Calculated properties

r2SCAN run on Ti3Si (space group Cmcm) finished: E_hull = 47 meV per atom, atomisation energy per atom = 5.17 eV per atom, total density of states (TDOS) at E_F = 0.43 per eV per atom, band value of the electronic specific heat coefficient = 4.08 mJ/(mol K²), theoretical density = 4.58 g/cm3
r2SCAN run on CaLaAg4 (space group Imm2) finished: E_hull = 0.0 meV per atom, atomisation energy per atom = 3.21 eV per atom, total density of states (TDOS) at E_F = 0.57 per eV per atom, band value of the electronic specific heat coefficient = 8.10 mJ/(mol K²), theoretical density = 7.11 g/cm3
r2SCAN run on MnFe4Al3 (space group P4/mmm) finished: E_hull = 107 meV per atom, atomisation energy per atom = 4.23 eV per atom, total density of states (TDOS) at E_F = 0.46 per eV per atom, band value of the electronic specific heat coefficient = 8.56 mJ/(mol K²), theoretical density = 5.82 g/cm3
r2SCAN run on Fe2MoSi (space group P4/mmm) finished: E_hull = 198 meV per atom, atomisation energy per atom = 4.97 eV per atom, total density of states (TDOS) at E_F = 0.25 per eV per atom, band value of the electronic specific heat coefficient = 2.32 mJ/(mol K²), theoretical density = 7.86 g/cm3
r2SCAN run on SrRh2Al8 (space group Pbam) finished: E_hull = 0.0 meV per atom, atomisation energy per atom = 4.39 eV per atom, total density of states (TDOS) at E_F = 0.14 per eV per atom, band value of the electronic specific heat coefficient = 3.7 mJ/(mol K²), theoretical density = 4.37 g/cm3
r2SCAN run on Zr4CoGa3 (space group Pmm2) finished: E_hull = 67 meV per atom, atomisation energy per atom = 5.06 eV per atom, total density of states (TDOS) at E_F = 0.60 per eV per atom, band value of the electronic specific heat coefficient = 11.28 mJ/(mol K²), theoretical density = 7.06 g/cm3
r2SCAN run on SrYIn2 (space group P4/mmm) finished: E_hull = 73 meV per atom, atomisation energy per atom = 3.20 eV per atom, total density of states (TDOS) at E_F = 0.55 per eV per atom, band value of the electronic specific heat coefficient = 5.16 mJ/(mol K²), theoretical density = 5.73 g/cm3
r2SCAN run on Mn23B6 (space group Fm-3m) finished: E_hull = 41 meV per atom, atomisation energy per atom = 3.99 eV per atom, total density of states (TDOS) at E_F = 0.57 per eV per atom, band value of the electronic specific heat coefficient = 39.2 mJ/(mol K²), theoretical density = 6.76 g/cm3